DFT results

amorphous Sr₂₀Ti₂₀O₆₀, V_O, mean across sites; HSE06 hybrid DFT (remark: this method missed its lab check; a learned potential made the glass); vertical CTL (+1 → +2) vs. VBM: 2.34 eV; +1 → +2 charge transition level below the conduction band bottom, atoms fixed in the relaxed structure of charge state +1: 2.47 eV
Al2Ni3As (R-3m); r2SCAN meta-GGA; ħω_p (directional average): 4.576 eV; unscreened plasma energy in the basal plane: 3.922 eV; intraband plasma frequency ωp (E ∥ c): 5.660 eV; ⟨ρλ⟩ (orientational average): 13.98 10⁻¹⁶ Ω m²; product of resistivity and electron mean free path in the ab plane: 16.42 10⁻¹⁶ Ω m²; bulk resistivity × MFP, c direction: 10.78 10⁻¹⁶ Ω m²
Mg2SnSiP4 (I-4); mTASK; effective mass of electrons: 0.51 m₀
NiV3(PO4)6 (P1); r2SCAN+U; Pugh ratio (K/G): 1.63; longitudinal sound velocity: 6.09 km/s; transverse sound velocity: 3.54 km/s; average acoustic velocity: 3.93 km/s; characteristic Debye temperature Θ: 506 K; κ_min: 1.4 W/m-K
tetragonal Ni₂AuZn₃ (P4/mmm, No. 123); r2SCAN meta-GGA; heat of formation: -0.2 eV atom⁻¹
MgGaF5 (C2221), Ga on Mg's site; DD-RSH-CAM; ε(+1/-1) − Ev: 10.28 eV; Ec − ε(+1/-1): 2.57 eV
hexagonal BN(0001)/rhombohedral ZnTiO₃(0001), lattice match 3; r2SCAN+rVV10 with HSE06 band edges; valence-band edge of the film above that of the substrate: 0.356 eV; conduction-band edge of the film above that of the substrate: 1.11 eV
rhombohedral CdIn₄Sb₄S (R3m, No. 160); HSE06 hybrid DFT; computed bandgap: 0.3 eV
monoclinic Yb₂Ti₂O₅Se₂ (C2/m, No. 12); r2SCAN meta-GGA; computed bandgap: 0.0 eV
hexagonal Si₃N (P6₃22, No. 182); TM; D(E) averaged from about 0.2 eV below to about 0.2 eV above EF: 0.429 states/eV per atom
orthorhombic Na₂SiP₂ (Ibam, No. 72); r2SCAN meta-GGA; second-order elastic constant C44: 9.6 GPa; second-order elastic constant C55: 15.3 GPa; second-order elastic constant C66: 19.2 GPa
cubic Tl₂SnCl₆ (Fm-3m, No. 225); r2SCAN+rVV10; Pugh ratio (K/G): 1.98; longitudinal sound velocity: 2.74 km/s; transverse sound velocity: 1.50 km/s; average acoustic velocity: 1.68 km/s; characteristic Debye temperature Θ: 167 K; κ_min: 0.36 W/m-K
BiSb3Te3 (C2/m), S substituting for Te (next to 3 Sb), 1 in 18; vdW-DF3-opt1; substitutional energy: -0.1 eV
cubic Tb₃Cu₃Sb₄ (I-43d, No. 220); r2SCAN meta-GGA; modulus of the antimony nuclear quadrupole coupling e²Qq/h: 221 MHz; Sb NQR frequency ν_NQR (highest line): 66.4 MHz
orthorhombic La₆PdZn₅ (Cmmm, No. 65); r2SCAN meta-GGA; average Bader volume of La: 25.1 Å3; average Bader volume of Pd: 30.1 Å3; average Bader volume of Zn: 26.7 Å3
tetragonal CdSiAs₂(110)/tetragonal AgInS₂(110); HSE06 hybrid DFT (remark: not checked against measurements); valence-band edge of the film above that of the substrate: 0.72 eV; conduction-band edge of the film above that of the substrate: 0.73 eV
hexagonal WCoGe (P6₃mc, No. 186), in the NbCoGe lattice; WC; D(E) averaged from about 0.2 eV below to about 0.2 eV above EF: 0.998 states/eV per atom
orthorhombic Ni₆FeSb (Cmmm, No. 65); PBEsol+DMFT; largest long-lived d-shell local moment in the paramagnetic state: 2.586 Bohr magnetons; largest instantaneous d-electron local moment: 2.788 Bohr magnetons
Mg₀.₁₂₅Cu₀.₈₇₅WO₄ (P2/c, No. 13), chemically disordered alloy; r2SCAN meta-GGA (remark: The cell didn't keep the structure that is given, since it was strained by 7%, so its values are those of a distorted form); average magnitude of the local Cu spin moment (atomic spheres): 0.69 Bohr magnetons
tetragonal RhPdP (P4/nmm, No. 129); r2SCAN meta-GGA; Rh-4d N(EF) per eV per Rh atom: 0.097; Pd-4d N(EF) per eV per Pd atom: 0.20; P-3p N(EF) per eV per P atom: 0.13
rhombohedral La₂IrTe (R-3m, No. 166); r2SCAN+rVV10 (remark: metallic, and in good metals electrons carry most of the heat); Pugh ratio (K/G): 2.27; longitudinal sound velocity: 3.67 km/s; transverse sound velocity: 1.93 km/s; average acoustic velocity: 2.16 km/s; characteristic Debye temperature Θ: 207 K; κ_min: 0.44 W/m-K
triclinic ZnInAlTeSe₃ (P1, No. 1), hole-type charge carriers; r2SCAN with spin–orbit coupling; peak τ-scaled power factor σS²/τ at room temperature under the constraint abs(S) ≥ 100 μV K⁻¹: 7.8 ×10¹⁰ W/(m K² s)
alpha-Pb3V2O8 (C2); r2SCAN meta-GGA; second-order elastic constant C11: 81.3 GPa; second-order elastic constant C12: 21.0 GPa; second-order elastic constant C13: 20.8 GPa; second-order elastic constant C22: 52.2 GPa; second-order elastic constant C23: 23.9 GPa; second-order elastic constant C33: 88.6 GPa
tetragonal FeRu₄Al₅ (P4/mmm, No. 123); r2SCAN meta-GGA; minimum Ru–Al interatomic distance: 2.51 Å; minimum Fe–Al interatomic distance: 2.57 Å